Computed values

Calculations on TiIrO<sub>4</sub> (Cmmm, orthorhombic) with SCAN yield a unit cell volume (Z = 2) of 126.5 Å³.

Calculations on Ba2PH (P4/nmm) with r2SCANh yield a unit cell volume (Z = 2) of 220.2 Å³.

Calculations on Ti<sub>2</sub>V<sub>2</sub>C<sub>3</sub>N (R-3m, rhombohedral) with vdW-DF2 yield a unit cell volume (hexagonal axes, Z = 3) of 238.3 Å³.

Calculations on Fe<sub>2</sub>Co (Fmmm, orthorhombic) with GGA-PBEsol yield a unit cell volume of 131.8 Å³ and a number of atoms in the cell of 12.